compound	space group	system	theory	remark	result	expt.
In₂O	#57	-	r2SCAN	-	density 6.10 g/cm³; cohesive energy 3.54 eV/atom; states at Fermi level 0.14 per eV per atom	In2O (phase not stated): density 6.99 g/cm³
Tl₂AtBr	#166	-	r2SCAN+rVV10	-	electrons per atom (filled shells, Tl 6s) 2.0; band centre from the valence band top (filled shells, Tl 6s) -4.29 eV; electrons per atom (filled shells, Tl 6p) 0.9; electrons per atom (filled shells, At 6p) 5.2; band centre from the valence band top (filled shells, At 6p) -1.47 eV; electrons per atom (filled shells, Br 4p) 5.4	-
Y₂Ni₅P₃	#36	-	r2SCAN	-	nearest neighbours (Ni–P) 2.12 Å; nearest neighbours (Y–P) 2.78 Å	-
Mg₄HgS₅	#160	-	r2SCAN	signs depend on the cell's orientation	second-harmonic coefficient (d22) 10.5 pm/V; second-harmonic coefficient (d33) -4.57 pm/V; second-harmonic coefficient (d31) 3.74 pm/V	-
CuAlBr₄	#112	copper-site thulium	r2SCAN+rVV10 with HSE06 band edges	-	emission width at 300 K (electron capture at charge +1) 0.61 eV	-
Hg₂Cd₃SeS₄	#119	-	r2SCAN+rVV10	-	gap slope with pressure 27.8 meV/GPa; computed gap slope with log volume -1.69 eV; computed least direct gap slope with log volume -1.69 eV; hydrostatic bulk modulus 60.8 GPa	-
PtAg₂Cu₄	#160	-	MACE-MPA-0 (machine-learned potential)	-	lowest optical phonon at the zone centre (negative if imaginary) 35.34 cm⁻¹	-
Rb₂Mg₅Tl₃	#139	-	r2SCAN	-	absorption of a small sphere in water (400 to 700 nm) 16 μm²/μm³; absorption of a small sphere in water (700 to 1350 nm) 4.9 μm²/μm³	-
RhSi	#14	-	SCAN	-	computed band gap 0.00 eV	-
CuUO4	P21/c	-	r2SCAN	-	rms displacement at 298 K (Cu, a) 0.070 Å; rms displacement at 298 K (Cu, b) 0.081 Å; rms displacement at 298 K (Cu, c) 0.101 Å; rms displacement at 298 K (U, a) 0.062 Å; rms displacement at 298 K (U, b) 0.062 Å; rms displacement at 298 K (U, c) 0.065 Å	-
Cu₂MoO₅	#12	-	r2SCAN with the gap of HSE06, with independent particles	-	film's extinction coefficient k at 532 nm 0.00; film's refractive index n at 532 nm 2.28	-
CaGaSb₂	#26	-	r2SCAN	-	formation energy -0.61 eV/atom	-
YAl₃C₃	#194	-	r2SCAN	-	shear modulus 146 GPa; Young's modulus 340 GPa	-
Sr₂Cu₃O₅	#65	Sr 3d5/2 core level	HSE06	-	binding energy from the valence band top 129.87 eV	-
hexagonal La₂O₃	#164	vacant lanthanum site neighboring lanthanum-site zirconium	HSE06	the host may rearrange around Zr_La–v_La(0)	transition level above valence band (0/-2) 1.66 eV; transition level below conduction band (0/-2) 3.65 eV	-
RbK₂Cu₃P₂	#166	-	r2SCAN	-	field gradient Vzz (Rb) -3.64 ×10²¹ V/m²; field gradient's asymmetry (Rb) 0.00; quadrupole coupling size (Rb) 11.8 MHz; highest NQR line (Rb) 5.88 MHz; field gradient Vzz (K) 0.85 ×10²¹ V/m²; field gradient's asymmetry (K) 0.00	-